r2SCAN+D4 run on ZnSe2 [P-421m] finished: calculated band gap of a free layer = 1.83 eV